Calculated properties

| formula | space group | theory | remark | result |
|---|---|---|---|---|
| Na2CdGe2S6 | Cc | BLYP | it relaxed far from the starting structure | unit cell volume (44 atoms) 1235 Å³; volume per atom 28.07 Å³ |
| LaNbF8 | Cccm | r²SCAN | - | unit cell volume 724.4 Å³; number of formula units Z 4; volume per atom 18.11 Å³ |
| body-centered cubic Au | - | PBEsol | - | unit cell volume 34.11 Å³; number of atoms in the cell 2 |
| SnSi5C6 | P3m1 | PET-MAD-S 1.6 (machine-learned potential) | - | unit cell volume (12 atoms) 135.5 Å³ |
| LiBaSb | F-43m | r²SCAN | - | unit cell volume 463.8 Å³; number of formula units Z 4 |
| AgCoCl4 | P2/c | r2SCAN+U+rVV10 | - | unit cell volume 267.2 Å³; number of atoms in the cell 12 |
| Ba2ZrTiO6 | P4mm | MACE-MPA-0 (machine-learned potential) | - | unit cell volume (10 atoms) 143.1 Å³ |
| PtTe2 | P-3m1 | r²SCAN | - | unit cell volume 78.21 Å³; number of formula units Z 1; volume per atom 26.07 Å³ |
| InSnCrF6 | P3 | r2SCAN+rVV10 | doubtful | unit cell volume (Z = 1) 139.2 Å³ |
| Ni4TiSi3 | R3 | MACE-MPA-0 (machine-learned potential) | - | unit cell volume (hexagonal axes, 24 atoms) 283.5 Å³ |
| SnF4 | I4/mmm | PET-OMAD-S+D3(BJ) (machine-learned potential) | - | unit cell volume 131.4 Å³; number of atoms in the cell 10; volume per atom 13.14 Å³ |
| HfWCN | P3m1 | PBE | - | unit cell volume (4 atoms) 45.34 Å³ |
| Nb2AsP | Imm2 | PBEsol | - | unit cell volume (8 atoms) 130.6 Å³ |
| In2Ga2P3Sb | Cmm2 | MS1 | - | unit cell volume (16 atoms) 404.0 Å³; volume per atom 25.25 Å³ |
| VS2H | R3m | MACE-MPA-0+D3(BJ) (machine-learned potential) | - | unit cell volume (hexagonal axes, 12 atoms) 167.1 Å³ |
| SrNiAuCd | R3m | SevenNet-l3i5 (machine-learned potential) | - | unit cell volume (hexagonal axes) 287.3 Å³; number of atoms in the cell 12; volume per atom 23.94 Å³ |
| SrSCl | Immm | r2SCAN+U | - | unit cell volume 332.4 Å³; number of formula units Z 4; volume per atom 27.70 Å³ |
| RuCoAg2Al6 | P3m1 | PBEsol | - | unit cell volume (Z = 1) 157.0 Å³ |
| NaCl-type MgSe | - | PBE+D3 | - | unit cell volume (Z = 4) 163.4 Å³ |
| Mg2CdHg2S5 | I-4m2 | LDA | - | unit cell volume 469.3 Å³; number of formula units Z 2 |
| GaN | - | PBE | - | unit cell volume (4 atoms) 46.99 Å³ |
| Ti | Fm-3m | r²SCAN | - | unit cell volume 69.40 Å³; number of atoms in the cell 4 |
| ZnS | P3m1 | Stillinger-Weber (force field) | - | unit cell volume (20 atoms) 395.0 Å³; volume per atom 19.75 Å³ |
| SrScPt2Zn | F222 | r²SCAN | - | unit cell volume 424.0 Å³; number of formula units Z 4 |
| AlBNP | Cm | revPBE | - | unit cell volume (Z = 4) 196.5 Å³ |
| CdPbS2 | P4/mmm | LDA | - | unit cell volume 88.08 Å³; number of formula units Z 1 |
| Sc3SeTe2 | C2/m | PBEsol | - | unit cell volume (Z = 2) 275.4 Å³ |
| Zr3NiPdCuAl3 | P-6 | vdW-DF-C09 | - | unit cell volume (Z = 1) 148.2 Å³ |
| MgGeCS | Pmm2 | PBEsol | - | unit cell volume (Z = 1) 66.96 Å³ |
| C6H10O3 | P32 | r2SCAN+rVV10 | - | unit cell volume 469.7 Å³; number of formula units Z 3 |
| Zr2IrGa3 | R-3m | PET-OMat-S (machine-learned potential) | - | unit cell volume (hexagonal axes) 308.4 Å³; number of atoms in the cell 18 |
| Zr3CuN | Cmcm | r²SCAN | - | unit cell volume 331.2 Å³; number of formula units Z 4 |